{"compound": "alpha-zirconium(IV) sulfate", "system": "n-type carriers", "method": "r2SCAN + spin-orbit coupling", "Seebeck coefficient α for a doping density of 1e+18/cm³ at 300 K [μV/K]": -676, "Seebeck coefficient α for a doping density of 1e+19/cm³ at 300 K [μV/K]": -478, "Seebeck coefficient α for a doping density of 1e+20/cm³ at 300 K [μV/K]": -280, "Seebeck coefficient α for a doping density of 1e+21/cm³ at 300 K [μV/K]": -91}
{"compound": "TlSe-type InGaSe2", "space_group": "I4/mcm", "system": "hole carriers", "method": "HSE06 + spin-orbit coupling", "Seebeck coefficient α for a doping density of 1e+18/cm³ at 300 K [μV/K]": 116, "Seebeck coefficient α for a doping density of 1e+19/cm³ at 300 K [μV/K]": 255, "Seebeck coefficient α for a doping density of 1e+20/cm³ at 300 K [μV/K]": 105, "Seebeck coefficient α for a doping density of 1e+21/cm³ at 300 K [μV/K]": 19}
{"compound": "RhSnSbO6", "space_group": "P4_2nm", "system": "hole carriers", "method": "HSE06 + spin-orbit coupling", "remark": "The holes are so heavy that they may hop rather than move in bands, which the calculation assumes", "Seebeck coefficient α for a doping density of 1e+18/cm³ at 300 K [μV/K]": 784, "Seebeck coefficient α for a doping density of 1e+19/cm³ at 300 K [μV/K]": 586, "Seebeck coefficient α for a doping density of 1e+20/cm³ at 300 K [μV/K]": 388, "Seebeck coefficient α for a doping density of 1e+21/cm³ at 300 K [μV/K]": 195}
{"compound": "neodymium metaborate (NdB3O6)", "space_group": "C2/c", "system": "n-type carriers", "method": "HSE", "Seebeck coefficient α for a doping density of 1e+18/cm³ at 300 K [μV/K]": -708, "Seebeck coefficient α for a doping density of 1e+19/cm³ at 300 K [μV/K]": -510, "Seebeck coefficient α for a doping density of 1e+20/cm³ at 300 K [μV/K]": -312, "Seebeck coefficient α for a doping density of 1e+21/cm³ at 300 K [μV/K]": -120}
{"compound": "La(CN2)F", "space_group": "Cmcm", "system": "holes", "method": "HSE06 + spin-orbit coupling", "Seebeck coefficient α for a doping density of 1e+18/cm³ at 300 K [μV/K]": 490, "Seebeck coefficient α for a doping density of 1e+19/cm³ at 300 K [μV/K]": 294, "Seebeck coefficient α for a doping density of 1e+20/cm³ at 300 K [μV/K]": 122, "Seebeck coefficient α for a doping density of 1e+21/cm³ at 300 K [μV/K]": 33}
{"compound": "diindium pentatelluride (In2Te5)", "space_group": "C2/m", "system": "hole carriers", "method": "r2SCAN + spin-orbit coupling", "remark": "The undoped crystal's own electrons and holes change the coefficient by 10 μV/K or more up to 10¹⁹ per cm³ at 900 K, and the second set's often at heavier doping and lower temperature too. Those values hang on the gap, and on giving electrons and holes the same relaxation time. r2SCAN usually makes a gap too narrow", "Seebeck coefficient α for a doping density of 1e+18/cm³ at 300 K [μV/K]": 532, "Seebeck coefficient α for a doping density of 1e+19/cm³ at 300 K [μV/K]": 337, "Seebeck coefficient α for a doping density of 1e+20/cm³ at 300 K [μV/K]": 164, "Seebeck coefficient α for a doping density of 1e+21/cm³ at 300 K [μV/K]": 51}
{"compound": "Zn2SiO4", "space_group": "I-42m", "system": "electrons", "method": "HSE06 + spin-orbit coupling", "Seebeck coefficient α for a doping density of 1e+18/cm³ at 300 K [μV/K]": -369, "Seebeck coefficient α for a doping density of 1e+19/cm³ at 300 K [μV/K]": -182, "Seebeck coefficient α for a doping density of 1e+20/cm³ at 300 K [μV/K]": -53}
{"compound": "InAsSe3", "space_group": "C2/m", "system": "hole carriers", "method": "r2SCAN + spin-orbit coupling", "remark": "The undoped crystal's own electrons and holes change the coefficient by 10 μV/K or more up to 10¹⁹ per cm³ at 600 K and up to 10²⁰ at 900 K, and the second set's often at heavier doping and lower temperature too. Those values, of which some even have their sign reversed, hang on the gap, and on giving electrons and holes the same relaxation time. r2SCAN usually makes a gap too narrow. HSE06 gives these bands a gap of 0.87 eV", "Seebeck coefficient α for a doping density of 1e+18/cm³ at 300 K [μV/K]": 608, "Seebeck coefficient α for a doping density of 1e+19/cm³ at 300 K [μV/K]": 410, "Seebeck coefficient α for a doping density of 1e+20/cm³ at 300 K [μV/K]": 208, "Seebeck coefficient α for a doping density of 1e+21/cm³ at 300 K [μV/K]": 36}
{"compound": "Ca3SnH2", "space_group": "Cmcm", "system": "n-type carriers", "method": "HSE06 + spin-orbit coupling", "Seebeck coefficient α for a doping density of 1e+18/cm³ at 300 K [μV/K]": -363, "Seebeck coefficient α for a doping density of 1e+19/cm³ at 300 K [μV/K]": -176, "Seebeck coefficient α for a doping density of 1e+20/cm³ at 300 K [μV/K]": -51}
{"compound": "Bi2Te3", "space_group": "R3m", "system": "electrons", "method": "HSE06 + spin-orbit coupling", "Seebeck coefficient α for a doping density of 1e+18/cm³ at 300 K [μV/K]": -386, "Seebeck coefficient α for a doping density of 1e+19/cm³ at 300 K [μV/K]": -212, "Seebeck coefficient α for a doping density of 1e+20/cm³ at 300 K [μV/K]": -56}
{"compound": "TlMo3Te3", "space_group": "P6_3/m", "system": "hole carriers", "method": "HSE06 + spin-orbit coupling", "Seebeck coefficient α for a doping density of 1e+18/cm³ at 300 K [μV/K]": 26, "Seebeck coefficient α for a doping density of 1e+19/cm³ at 300 K [μV/K]": 28, "Seebeck coefficient α for a doping density of 1e+20/cm³ at 300 K [μV/K]": 4, "Seebeck coefficient α for a doping density of 1e+21/cm³ at 300 K [μV/K]": -14}
{"compound": "MgZr2O5", "space_group": "Cmcm", "system": "n-type carriers", "method": "HSE06 + spin-orbit coupling", "Seebeck coefficient α for a doping density of 1e+18/cm³ at 300 K [μV/K]": -587, "Seebeck coefficient α for a doping density of 1e+19/cm³ at 300 K [μV/K]": -390, "Seebeck coefficient α for a doping density of 1e+20/cm³ at 300 K [μV/K]": -200, "Seebeck coefficient α for a doping density of 1e+21/cm³ at 300 K [μV/K]": -62}